With r2SCAN+rVV10, we obtain for ilmenite-type CuVO3 (R-3) a cell volume (hexagonal axes) of 292.5 Å³ and a number of atoms in the cell of 30.

With DFT (r2SCAN), we obtain for CdZnS₂ (R3m) a cell volume (hexagonal axes) of 268.7 Å³, a number of formula units Z of 3 and a volume per atom of 22.40 Å³.

With DFT-PBEsol, we obtain for RbCaVI6 (P312) a cell volume (Z = 1) of 394.1 Å³ and a volume per atom of 43.79 Å³.

With PBE+D3, we obtain for Cd₃ZnS₄ (P4̄3m) a cell volume of 187.1 Å³ and a number of atoms in the cell of 8.

With r2SCAN+SOC, we obtain for Rb2PoCl6 (Fm-3m) a cell volume of 1131 Å³ and a number of atoms in the cell of 36.

With DFT (r2SCAN), we obtain for Sc₂NiAs₂ (P6₃mc) a cell volume of 175.2 Å³ and a number of formula units Z of 2.

With DFT (LDA), we obtain for Sc4InN5 (Immm) a cell volume of 223.8 Å³ and a number of formula units Z of 2.

Calculations on InGa₂P₂Sb (Cm) with MACE-MPA-0 (machine-learned potential) yield a cell volume of 618.7 Å³, a number of atoms in the cell of 24 and a volume per atom of 25.78 Å³.

With DFT (r2SCAN), we obtain for Ca5Fe6O14 (Cm) a cell volume (50 atoms) of 688.0 Å³.

Calculations on Cs₃LaF₆ (R3̄) with DFT (r2SCAN) yield a cell volume (hexagonal axes) of 777.0 Å³, a number of atoms in the cell of 30 and a volume per atom of 25.90 Å³.

With DFT (r2SCAN), we obtain for BaSrCaFeO₅ (Imm2) a cell volume of 254.1 Å³, a number of formula units Z of 2 and a volume per atom of 14.12 Å³.

With DFT-PBE, we obtain for MgZnAl4Se8 (F-43m) a cell volume of 1250 Å³ and a number of atoms in the cell of 56.

With DFT (r2SCAN), we obtain for AgNaSn₂F₆ (R3) a cell volume (hexagonal axes, 30 atoms) of 463.6 Å³.

With r2SCAN+rVV10, we obtain for β-cuprous mercuric iodide (I4̄2m) a cell volume of 449.0 Å³ and a number of formula units Z of 2.

Calculations on potassium niobium oxide (R3̄) with hybrid DFT (HSE06) yield a cell volume (hexagonal axes, 30 atoms) of 541.8 Å³ and a volume per atom of 18.06 Å³.

Calculations on LaYAl₂O₆ (P3̄m1) with optB88-vdW yield a cell volume (Z = 1) of 129.6 Å³.

With DFT (r2SCAN), we obtain for CaMg₂AsSb (P3m1) a cell volume (5 atoms) of 129.3 Å³.

With r2SCAN+rVV10, we obtain for RbTaOCl₄ (C2) a cell volume of 339.6 Å³ and a number of atoms in the cell of 14.

With PET-MAD-S 1.6 (machine-learned potential), we obtain for Rb₂AcYTe₃S (Pm) a cell volume (8 atoms) of 301.7 Å³.

With PET-OMat-S (machine-learned potential), we obtain for Ti₂PtPdSi₂ (Pmn2₁) a cell volume (Z = 2) of 179.4 Å³.

With DFT (r2SCAN), we obtain for ZrAuZnSn (Pmmm) a cell volume of 75.81 Å³ and a number of formula units Z of 1.

Calculations on vanadium digermanide (P6₂22) with CHGNet 0.3.0 (machine-learned potential) yield a cell volume (Z = 3) of 135.2 Å³ and a volume per atom of 15.02 Å³.

Calculations on VTl2F4 (I4/mmm) with DFT-PBEsol yield a cell volume (14 atoms) of 234.2 Å³.

With DFT (r2SCAN), we obtain for RbLiO₂ (P2₁/m) a cell volume of 120.5 Å³ and a number of atoms in the cell of 8.

With PET-OMAD-S (machine-learned potential), we obtain for HfZr₃N₄ (Pm3̄m) a cell volume of 93.34 Å³ and a number of formula units Z of 1.

With DFT (r2SCAN), we obtain for BaCa2SrTaNbO9 (P3m1) a cell volume of 234.9 Å³, a number of atoms in the cell of 15 and a volume per atom of 15.66 Å³.

With DFT (r2SCAN), we obtain for AlGeSbO₆ (P4₂nm) a cell volume (18 atoms) of 177.8 Å³.

With rev-vdW-DF2, we obtain for SnGeSb8S14 (P2/m) a cell volume of 573.4 Å³ and a number of formula units Z of 1.

With DFT (r2SCAN), we obtain for NaZrMnH₆ (P6₃mc) a cell volume of 138.1 Å³ and a number of atoms in the cell of 18.

Calculations on NaMgSb (Pnma) with HSE06+D3 yield a cell volume of 292.8 Å³, a number of atoms in the cell of 12 and a volume per atom of 24.40 Å³.

Calculations on SnSiS2Se2 (C2) with DFT-PBEsol yield a cell volume of 316.6 Å³, a number of formula units Z of 2 and a volume per atom of 26.38 Å³.

With PET-OMAD-S (machine-learned potential), we obtain for BiPd (P63/mmc) a cell volume of 88.24 Å³ and a number of formula units Z of 2.